According to r2SCAN+U+rVV10, BrCl2ITi2 (Pmn21) has an effective electron mass in the a direction of 4.2 m_0 and an electron effective mass along b of 6.4 m_0.

According to DFT-HSE06, Cl6CrNaV (P-31c) has a maximum absolute site-projected moment within Cr spheres of 2.82 Bohr magnetons and a maximum absolute site-projected moment within V spheres of 2.49 Bohr magnetons.

According to DFT-r2SCAN, EuGdP2Pd2 (P63/mmc) has an elastic shear modulus of 45 GPa and a Young's modulus E of 117 GPa.

At the r2SCAN with HSE06's shift level, Al0.78Si0.22O1.171N0.293 glass (remark: a learned potential made the glass) shows a calculated optical band gap E_g from the Tauc plot of 5.209 eV and a n (λ = 633 nm) of 1.730.

According to DFT-r2SCAN, Ca2Hg (Pnma) has a bulk modulus B of 31 GPa.

At the DFT-PBEsol level, Mo5Ta3 (I4/mmm) shows a volume of 16.1 Å³/atom.

According to DFT-r2SCAN, RhVO4 (I41md) has a valence-band hole effective mass within the ab plane of 1.4 m_0 and a hole eff. mass (c direction) of 1.0 m_0.

According to DFT-r2SCAN, Ba2Lu2O5 (Ima2) has a principal EFG component V_zz at the Ba site of 7.43 ×10²¹ V/m², a η_Q(Ba) of 0.76, an absolute value of the nuclear quadrupole coupling constant of barium of 42.4 MHz and a maximum barium nuclear quadrupole resonance (NQR) frequency of 23.2 MHz.

At the DFT-r2SCAN level, MgCuAg2 (Fm-3m) shows a ratio of absorption cross-section to particle volume for a small sphere suspended in water at wavelengths of 400 to 700 nm of 36 μm²/μm³ and a ratio of absorption cross-section to particle volume for a small sphere suspended in water at wavelengths of 700 to 1350 nm of 0.45 μm²/μm³.

At the sX-LDA level, scandium disilicide (I4/mmm) (remark: doubtful: it includes the strain energy of another functional's geometry) shows a relative energy vs. the Cmcm polymorph of 272.3 meV per atom.

At the DFT-r2SCAN level, the 121Sb Mössbauer spectrum of Pd13Sb2 (P-1) shows a Sb isomer shift δ (vs. InSb) of 1.41 mm/s, a Mössbauer quadrupole coupling of antimony of 2.29 mm/s, a principal EFG component V_zz at the Sb site of -5.21 ×10²¹ V/m² and a η_Q(Sb) of 0.92.

At the DFT-r2SCAN level, Gd3Si2S8Br (C2/c) shows a calculated direct band gap of 2.46 eV.